Computed values

tetragonal YIn₂Al (space group P4/mmm, tetragonal) by r2SCAN → unit cell volume 91.10 Å³, number of atoms in the cell 4
orthorhombic Ta₄Mo₂Zn₃Ga (space group Amm2, orthorhombic) by PBEsol → conventional cell volume (20 atoms) 310.8 Å³
La2BC (space group C2/m) by r2SCAN → unit-cell volume 380.5 Å³, number of formula units Z 4, volume per atom 23.78 Å³
tetragonal Mn₂HF (space group P-4m2, tetragonal) by PBE → cell volume (Z = 1) 44.96 Å³
orthorhombic Li₅NCl₂ (space group Immm, orthorhombic) by r2SCAN → unit cell volume (Z = 2) 242.7 Å³
trigonal Ti₅Cr₄ (space group P-3m1, trigonal) by r2SCAN → cell volume V (9 atoms) 137.1 Å³
hexagonal Zr₆RuCd₂ (space group P-62m, hexagonal) by LDA → unit cell volume 182.8 Å³, number of formula units Z 1, volume per atom 20.31 Å³
CdO (space group Pm-3m) by PBEsol → volume of the conventional unit cell 24.09 Å³, number of atoms in the cell 2, volume per atom 12.05 Å³
rhombohedral CoCu₃ (space group R-3m, rhombohedral) by PBEsol → unit cell volume (hexagonal axes) 132.9 Å³, number of atoms in the cell 12
spinel mercury thioindate by vdW-DF-cx → unit cell volume (Z = 8) 1299 Å³
orthorhombic Na₂FeCl₄ (space group Pbam, orthorhombic) by r2SCAN+U+rVV10 → cell volume (14 atoms) 301.1 Å³
tetragonal CaRh₂Al₂ (space group P4/mbm, tetragonal) by PBEsol → unit-cell volume 159.2 Å³, number of atoms in the cell 10, volume per atom 15.92 Å³
tetragonal Ce₂MgSi₂ (space group P4/mbm, tetragonal) by r2SCAN → unit cell volume 240.1 Å³, number of formula units Z 2
Ac10N9H (space group P4/m) by r2SCAN+rVV10 → unit cell volume (20 atoms) 415.8 Å³
orthorhombic Ti₅N₆ (space group Cmme, orthorhombic) by PBEsol → volume of the conventional unit cell (44 atoms) 435.6 Å³
CsAgCoTe2 (space group Cccm) by r2SCAN+rVV10 → unit cell volume 614.4 Å³, number of atoms in the cell 20
rhombohedral arsenic(III) telluride by r2SCAN+rVV10 → volume of the unit cell (hexagonal axes, Z = 3) 425.1 Å³, volume per atom 28.34 Å³
orthorhombic BAl₂N₃ (space group Immm, orthorhombic) by LDA → volume of the unit cell (Z = 2) 86.91 Å³
orthorhombic NbZrO₄ (space group Pmn2₁, orthorhombic) by PBEsol → unit cell volume 147.0 Å³, number of atoms in the cell 12, volume per atom 12.25 Å³
monoclinic sulfurous dichloride (space group P2₁/c, monoclinic) by HSE06+D3 → cell volume (Z = 4) 418.6 Å³
tetragonal Nb₄NiSn (space group P4/mcc, tetragonal) by SevenNet-0 (machine-learned potential) → volume of the unit cell (Z = 2) 214.2 Å³
Ba2HfSiO6 (space group Fm-3m) by PBE0 → unit-cell volume 494.0 Å³, number of atoms in the cell 40, volume per atom 12.35 Å³
monoclinic TiV₃Mo₂Ru₂N₄ (space group C2, monoclinic) by optPBE-vdW → volume of the conventional unit cell (24 atoms) 275.4 Å³
rhombohedral Hg₃Pb₄S₃Se₄ (space group R3m, rhombohedral) by PBEsol → volume of the unit cell (hexagonal axes, Z = 3) 1038 Å³